r²SCAN predicts that Sn2SO5 (#12) has a cell volume of 468.7 Å³ and a number of formula units Z of 4. r²SCAN gives BaMg4Ge3 (P4/mmm) a unit cell volume (8 atoms) of 187.4 Å³. PET-MAD-S 1.6 (machine-learned potential) predicts that RuWN (P4/nmm) has a unit cell volume of 68.89 Å³ and a number of formula units Z of 2. PET-OMAD-S (machine-learned potential) predicts that Ti2TaW3 (#65) has a cell volume V of 190.5 Å³ and a number of formula units Z of 2. DFT-LDA gives ReMn2Ga (#225) a conventional cell volume (Z = 4) of 190.0 Å³. HISS gives TlCu3S2 (C2/m) a unit cell volume (Z = 4) of 443.9 Å³ and a volume per atom of 18.49 Å³. r²SCAN+rVV10 predicts that Ga2SeS (#164) has a volume of the conventional unit cell of 184.4 Å³ and a number of atoms in the cell of 8. rev-vdW-DF2 gives AuFeF6 (#2) a volume of the conventional unit cell (8 atoms) of 108.8 Å³. r²SCAN predicts that Ca2C3 (#43) has a cell volume V (40 atoms) of 643.6 Å³. r²SCAN predicts that Cr2ZrGeSe6 (#43) has a unit-cell volume (80 atoms) of 1846 Å³. HSE gives PbCl2-type BaI2 a unit cell volume of 520.7 Å³ and a number of formula units Z of 4. PET-OMAD-S (machine-learned potential) gives Mg2STe (#160) a unit cell volume (hexagonal axes) of 330.3 Å³, a number of atoms in the cell of 12 and a volume per atom of 27.52 Å³.